DFT results

Within r2SCAN+U, RbCoRuF6 (P-1) is found to have a hole mass (along [01−1]) of 2.2 m_e and a hole mass (along [011]) of 22 m_e. FrK4I5 (Immm) was studied in r2SCAN+rVV10, where its hole mass (along b) equals 0.89 m_e, its hole mass (along a) equals 4.4 m_e and its hole mass (along c) equals 5.6 m_e. BaSnO₃ (barium tin oxide) (C2/c, #15) was studied in DFT (r2SCAN), where its hole mass (at 22° from the normal to the ab plane) equals 10 m_e, its hole mass (along b) equals 12 m_e and its hole mass (at 3° from [10−1]) equals 16 m_e. TbBiCl₆ (C2, #5) was studied in r2SCAN+rVV10, where its hole mass (at 20° from the normal to the bc plane) equals 2.1 m_e, its hole mass (at 20° from c) equals 4.3 m_e and its hole mass (along b) equals 5.6 m_e. KLiCeSe₃ (P2₁/m, #11) was studied in r2SCAN+rVV10, where its hole mass (at 14° from the normal to the bc plane) equals 3.6 m_e, its hole mass (along b) equals 4.0 m_e and its hole mass (at 14° from c) equals 4.9 m_e. Within DFT (r2SCAN), Li4DyHo3S8 (R-3m) is found to have a hole mass (in the ab plane) of 2.2 m_e and a hole mass (along c) of 0.45 m_e. SrFe2OS2 (Pmmn) was studied in DFT (r2SCAN), where its hole mass (along a) equals 4.5 m_e, its hole mass (along c) equals 6.4 m_e and its hole mass (along b) equals 20 m_e. AcBrF₂ (Cmcm, #63) was studied in DFT (r2SCAN), where its hole mass (along c) equals 0.84 m_e, its hole mass (along b) equals 20 m_e and its hole mass (along a) equals 20 m_e. Rb₂Rh₂USe₆ (C2/m, #12) was studied in r2SCAN+rVV10, where its hole mass (along b) equals 28 m_e and its hole mass (at 18° from [101]) equals 40 m_e. Within DFT (r2SCAN), YZnSbO (P4/nmm, #129) is found to have a hole mass (in the ab plane) of 0.23 m_e and a hole mass (along c) of 2.3 m_e. Within r2SCAN+rVV10, Na₃PbIn₃Br₈ (R-3m, #166) is found to have a hole mass (in the ab plane) of 3.5 m_e and a hole mass (along c) of 0.42 m_e. Within DFT (r2SCAN), Bi₂(SO₄)₃ (bismuth sulphate) (P2₁/c, #14) is found to have a hole mass (along b) of 3.2 m_e, a hole mass (at 14° from the normal to the bc plane) of 4.5 m_e and a hole mass (at 14° from c) of 14 m_e. Within DFT (r2SCAN), Sr4CuZnW2O12 (P4/m) is found to have a hole mass (in the ab plane) of 2.9 m_e and a hole mass (along c) of 0.62 m_e. Cs₄TlBr₅ (I4, #79) was studied in r2SCAN+rVV10, where its hole mass (along c) equals 0.80 m_e. Within r2SCAN+rVV10, PmH2Br (P-3m1) is found to have a hole mass (in the ab plane) of 0.19 m_e. Within r2SCAN+rVV10, Rb₄Na₂BiSb (P-6m2, #187) is found to have a hole mass (in the ab plane) of 1.9 m_e and a hole mass (along c) of 5.7 m_e. CsLi₂(OH)₃ (P2₁/m, #11) was studied in DFT (r2SCAN), where its hole mass (at 8° from [10−1]) equals 4.7 m_e, its hole mass (at 8° from [101]) equals 5.9 m_e and its hole mass (along b) equals 15 m_e. Na₂AgU₂Se₆ (C2/m, #12) was studied in r2SCAN+rVV10, where its hole mass (along b) equals 0.54 m_e and its hole mass (along a) equals 3.7 m_e. Dy2GeO5 (C2/c) was studied in DFT (r2SCAN), where its hole mass (along c) equals 1.5 m_e and its hole mass (along b) equals 11 m_e. langasite-type barium niobium gallium silicate was studied in DFT (r2SCAN), where its hole mass (in the ab plane) equals 18 m_e and its hole mass (along c) equals 2.3 m_e. Within DFT (r2SCAN), Zn₃Ga₂Se₆ (R3, #146) is found to have a hole mass (in the ab plane) of 2.9 m_e and a hole mass (along c) of 0.38 m_e. Within r2SCAN+rVV10, LuTeAt (Pmmn, #59) is found to have a hole mass (along a) of 0.21 m_e, a hole mass (along b) of 0.53 m_e and a hole mass (along c) of 3.5 m_e. MnSiO₃ (manganese(II) metasilicate) (Pbcn, #60) was studied in r2SCAN+U, where its hole mass (along b) equals 8.9 m_e, its hole mass (along a) equals 9.9 m_e and its hole mass (along c) equals 17 m_e. Within r2SCAN+rVV10, CsNaSrCl4 (P21/m) is found to have a hole mass (along b) of 1.1 m_e. Y₃MoO₇ (C222₁, #20) was studied in r2SCAN+U, where its hole mass (along c) equals 1.8 m_e, its hole mass (along b) equals 3.2 m_e and its hole mass (along a) equals 6.5 m_e. C₄H₅AgN₂ (P2₁/c, #14) was studied in r2SCAN+rVV10, where its hole mass (along b) equals 1.7 m_e, its hole mass (at 19° from the normal to the ab plane) equals 4.0 m_e and its hole mass (at 19° from a) equals 7.3 m_e. Na₂InAlS₄ (I-4, #82) was studied in r2SCAN+rVV10, where its hole mass (in the ab plane) equals 1.6 m_e and its hole mass (along c) equals 0.71 m_e. KLiV₂O₆ (C2/c, #15) was studied in DFT (r2SCAN), where its hole mass (at 4° from the normal to the bc plane) equals 7.5 m_e, its hole mass (at 4° from c) equals 11 m_e and its hole mass (along b) equals 13 m_e. NH₄Ga(NH₃)F₄ (C2/m, #12) was studied in r2SCAN+rVV10, where its hole mass (along b) equals 1.6 m_e and its hole mass (at 2° from a) equals 7.9 m_e. Within r2SCAN+rVV10, C₁₈H₁₆N₂O (P-1, #2) is found to have a hole mass (at 15° from [1−11]) of 4.2 m_e, a hole mass (at 19° from [111]) of 7.2 m_e and a hole mass (at 8° from [10−1]) of 22 m_e. Cs4Pm3TmS8 (R-3m) was studied in r2SCAN+rVV10, where its hole mass (in the ab plane) equals 0.70 m_e and its hole mass (along c) equals 4.2 m_e. Within DFT (r2SCAN), K₂BaTa₂O₇ (I4/mmm, #139) is found to have a hole mass (in the ab plane) of 2.6 m_e and a hole mass (along c) of 42 m_e.